| formula | space group | system | theory | remark | result |
|---|---|---|---|---|---|
| AlIn2P2As | P3m1 | +0.8% biaxial strain in the (0001) plane | hybrid DFT (HSE06) | - | electron effective mass 0.10 m_e |
| BeSrF4 | P21/c | electrons in the conduction band | HSE06 + SOC | - | Seebeck coefficient α for a doping density of 1e+18/cm³ at 300 K -414 μV K⁻¹; Seebeck coefficient α for a doping density of 1e+19/cm³ at 300 K -222 μV K⁻¹; Seebeck coefficient α for a doping density of 1e+20/cm³ at 300 K -73 μV K⁻¹ |
| TiCsP2O7 | P21/c | - | r²SCAN+U | - | number of electrons in occupied 5p states per Cs atom 6.0; barycentre of the filled part of the Cs 5p band referenced to the valence band edge Ev -8.22 eV; number of electrons in occupied 3d states per Ti atom 2.0; barycentre of the filled part of the Ti 3d band referenced to the valence band edge Ev -3.26 eV; number of electrons in occupied 3p states per P atom 1.0; barycentre of the filled part of the P 3p band referenced to the valence band edge Ev -7.36 eV |
| U2NaO2Br6 | Immm | - | r²SCAN+rVV10 shifted to the HSE06 gap | - | computed absorption threshold measured from the band-gap energy 0.00 eV; photon energy hν at the 10 per micron onset of direct absorption 1.42 eV |
| ZnCuSr | C2/m | - | DFT (r2SCAN) | - | modulus of the copper nuclear quadrupole coupling e²Qq/h 20.6 MHz; highest-frequency Cu NQR line 11.7 MHz; EFG Vzz (Zn) 3.94 ×10²¹ V/m²; Zn quadrupolar asymmetry parameter ηQ 0.25; modulus of the zinc nuclear quadrupole coupling e²Qq/h 11.6 MHz; highest-frequency Zn NQR line 3.44 MHz |
| PbCd2As2 | P-3m1 | - | r²SCAN+rVV10 | - | reflectance at 450 nm 62 %; reflectance at 550 nm 58 %; reflectance at 633 nm 54 %; reflectance at 650 nm 55 % |
| rhombohedral perovskite AlBiO3 | - | - | DFT (r2SCAN) | - | CBM shift per unit temperature at 300 K excluding lattice expansion -0.17 meV/K; fixed-lattice zero-point renormalisation of the conduction band edge -142 meV; fixed-lattice ΔE_CBM(300 K) -166 meV |
| AlSr | P63/mmc | - | r²SCAN+rVV10 | - | number of electrons in occupied 3p states per Al atom 2.8; Al 3p-band center vs. EF (occupied states) -1.94 eV |
| AlCdSbSe | R3m | -3% biaxial strain in the (0001) plane, other dimensions held | DFT (PBEsol) | - | computed bandgap energy 0.42 eV |
| ordered Mg0.2Cd0.8O | P3m1 | - | DD-r²SCANH with spin-orbit coupling | - | computed bandgap energy 1.18 eV |
| LiRbSeF6 | P312 | - | DFT (r2SCAN) | - | atomic volume 16.6 Å³/atom |
| InGeSbO6 | P42nm | - | DFT (r2SCAN) | - | max. EO coefficient rij 0.22 pm/V; maximum electro-optic figure of merit n³r 2.04 pm/V; highest n³r normalized by the relative permittivity in the field direction 0.20 pm/V |
| ZrGe2O6 | C2/c | - | DFT (r2SCAN) | - | formation energy -2.40 eV/atom |
| ordered Y5Ge1.5Si1.5 | P-62m | - | DFT (r2SCAN) | - | imaginary part of the dielectric constant due to interband transitions at 3 eV 12; imaginary part of the dielectric constant due to interband transitions at 5 eV 9.0 |
| a-Cu75Ni13Zr12 | - | - | DFT (r2SCAN) | a learned potential made the glass | density (d) 8.586 g cm⁻³; formation energy E_f -0.030 eV/atom |
| ordered Ge0.25Si0.75 | Pmma | +1% uniaxial strain along [100] | DFT (r2SCAN) | - | longest Si–neighbour distance in the first coordination sphere 2.391 Å; mean ε_trans -0.198 % |